First-principles data

* BeSnN2 (space group Pna21, No. 33), positive charge carriers (holes): r²SCAN+SOC maximum PF/τ at room temperature with a Seebeck coefficient of at least 100 μV/K in magnitude 8.1 ×10¹⁰ W/(m K² s)
* CdCN2 (space group R-3m), +1% biaxial strain in the (0001) plane, other dimensions held: r2SCAN lowest ω_opt(Γ) (< 0 if imaginary) 183.3 cm-1, mean electronic dielectric constant ε_∞ 4.130, n_avg (long-wavelength limit, mean over directions) 2.032, optical birefringence (extraordinary minus ordinary) 0.642
* WNi8Ir2 (space group P-1, No. 2): r2SCAN EFG asymmetry (W) 0.93
* Ti4HgCdZn2B7 (space group P-3m1): r2SCAN cell volume per atom 11.7 Å^3/atom
* LaMnRuSi2 (space group I-4m2, No. 119): r2SCAN compression modulus 120 GPa
* titanium trialuminide (TiAl3), (111) thin film, about 11 Å thick, with iridium in place of the outermost aluminum: r2SCAN average DOS within approximately ±0.2 eV of the Fermi level 0.659 states/eV per atom
* Ni3Zn2Sb (space group P-3m1): r2SCAN color coordinate L* 75, a* (CIELAB colour) -4, CIELAB b* (+ yellow, − blue) 12, CIELAB chroma C* 12
* BaAu2Si (space group I-42d, No. 122): r2SCAN g(E_F) 0.083 per eV per atom
* chalcopyrite cadmium germanium phosphide (space group I-42d, No. 122), n-type carriers: PBEsol on HSE06 bands conductivity effective mass along a at room temperature 0.13 m0, conductivity effective mass m*_σ along c (T = 300 K) 0.11 m0
* MgCdSe2 (space group Cm): r²SCAN+rVV10 energy above the convex hull 12 meV atom⁻¹, cohesive energy E_c 3.22 eV/atom, ρ 4.50 g/cm^3
* C9H6CrO3 (space group P21/m), Cr vacancy, in equilibrium with the phases into which the crystal would decompose: r²SCAN+rVV10 with HSE06 band edges defect formation energy with E_F halfway between the VBM and CBM 1.29 eV
* YbTaO4 (space group P2/c): r2SCAN average Yb Bader charge 2.23 e, average Ta Bader charge 2.98 e, average O Bader charge -1.30 e